MACE-MPA-0 (machine-learned potential) gives a neutral vacancy on the Li sublattice (V_{Li}) in Li₃BaNb₄O₁₂ (space group No. 204) (40-atom cell, chemical potentials of the pure elements) a formation enthalpy of 2.03 eV.